Simulation summary

| formula | symmetry | method | result |
|---|---|---|---|
| BiSe3 | R3m | PET-OMAD-S (machine-learned potential) | unit-cell volume (hexagonal axes) 298.2 Å³; number of formula units Z 3 |
| Mg5S4Se | R3m | MACE-MPA-0 (machine-learned potential) | unit-cell volume (hexagonal axes) 721.5 Å³; number of formula units Z 3 |
| Cu3Au-type MnNi3 | - | r²SCAN+rVV10 | unit-cell volume 44.35 Å³; number of formula units Z 1; volume per atom 11.09 Å³ |
| Re3B4 | P63/mmc | r²SCAN | unit-cell volume (14 atoms) 138.7 Å³ |